Calculations on AlNi₄Sb in F4̄3m with r2SCAN meta-GGA yield a volume of the unit cell of 305.6 Å³, a number of formula units Z of 4 and a volume per atom of 12.74 Å³.
Calculations on Cs2ZrCl6 in P-3m1 with HSE12+SOC yield a volume of the unit cell of 294.7 Å³, a number of formula units Z of 1 and a volume per atom of 32.75 Å³.
Calculations on Re₂O₇ (perrhenic anhydride) in P2₁2₁2₁ with revPBE+D3 (remark: D3 may have made this false) yield a volume of the unit cell (72 atoms) of 1079 Å³.
With r2SCAN meta-GGA, we obtain for MgPt₃Ag₂ in P3̄m1 a volume of the unit cell of 95.84 Å³ and a number of atoms in the cell of 6.
With DFT (PBEsol), we obtain for GeTi₃O₈ in Pmmm a volume of the unit cell (Z = 1) of 121.8 Å³.
Calculations on LiBC₂ in Cmmm with r2SCAN meta-GGA yield a volume of the unit cell of 133.9 Å³, a number of formula units Z of 4 and a volume per atom of 8.370 Å³.
With DFT (PBE), we obtain for PbNbCSn in P3m1 a volume of the unit cell of 88.69 Å³ and a number of atoms in the cell of 4.
With DFT (PBEsol), we obtain for Cd4AsSe2I in I-4 a volume of the unit cell (Z = 2) of 482.5 Å³.